formula & space group & case & theory & remark & result \\
\hline
BaSc2As2 & I4/mmm & (101) surface, 12.5 Å film & DFT-r2SCAN & - & average nearest-neighbor distance 2.841 Å; height difference between the highest and lowest nuclei in the film 11.33 Å; minimum interatomic distance 2.621 Å \\
PdSO4 & C2/c & - & DFT-r2SCAN & - & α$_{e}$ 2.18; polaron binding energy E$_{pol}$ (electron) 186 meV; m*$_{pol}$ (electron) 6.0 mₑ; mean energy of the longitudinal polar phonons 83 meV \\
Zn$_{2}$HfO$_{4}$ & C2/m & T/K = 300 & DFT-r2SCAN & - & median MFP of heat-carrying phonons 74 nm; v$_{median}$ of heat-carrying phonons 2.7 km/s; τ$_{median}$ of heat-conducting phonons 25 ps \\
MgTi$_{2}$O$_{4}$ & I4$_{1}$/a & - & r²SCAN+U shifted to the HSE06 gap & - & static index of refraction (electronic only) 2.09; high-frequency dielectric constant 4.36; index of refraction n for 589 nm light 2.28; double refraction at long wavelengths 0.015; birefringence at 589 nm 0.081; threshold energy for direct absorption of 1 per micrometer 2.47 eV \\
C$_{14}$H$_{18}$N$_{2}$O & P$\bar{1}$ & - & r²SCAN+rVV10 & - & elastic constant C$_{24}$ 1.8 GPa; elastic constant C$_{25}$ -1.7 GPa; elastic constant C$_{26}$ -4.2 GPa; elastic constant C$_{34}$ 2.6 GPa; elastic constant C$_{35}$ 2.6 GPa; elastic constant C$_{36}$ 0.4 GPa \\
clinobarylite (BaBe$_{2}$Si$_{2}$O$_{7}$) & - & N$_\text{O}$ center, Wyckoff site 2a, x = 0, y = 0.78, z = 0.41 & r²SCAN with HSE06 band edges & - & zero-phonon line (ZPL) for electron capture at q = 0 4.88 eV \\
Na$_{4}$CaCl$_{6}$ & Cmcm & - & DFT-r2SCAN & - & electron effective mass 1.30 mₑ \\
Zr4CoNiAs2 & Pm & - & DFT-r2SCAN & - & Ni quadrupolar coupling constant C$_{Q}$ (absolute value) 10.4 MHz; highest-frequency Ni NQR line 6.00 MHz \\
C18H10F2N2O4 & P-1 & - & r²SCAN+rVV10 & - & bulk elastic modulus 13 GPa \\
MgTaN$_{2}$ & I4$_{1}$/amd & Va$_\text{N}^{0}$ center & DFT-r2SCAN & - & change in total cell magnetization due to one vacancy 0.00 Bohr magnetons \\
Ir$_{3}$Ru/SiO$_{2}$ gate stack & - & - & DFT-r2SCAN & a learned potential made the glass & effective work function 4.649 eV; work function Φ of the detached electrode 4.987 eV; ideal work of separation with unrelaxed surfaces 0.633 J m-2 \\
YAlO3 & R-3c & holes & r²SCAN+SOC & - & thermopower at 900 K for a doping level of 1e+18 cm⁻³ 821 uV/K; thermopower at 900 K for a doping level of 1e+19 cm⁻³ 623 uV/K; thermopower at 900 K for a doping level of 1e+20 cm⁻³ 426 uV/K; thermopower at 900 K for a doping level of 1e+21 cm⁻³ 244 uV/K \\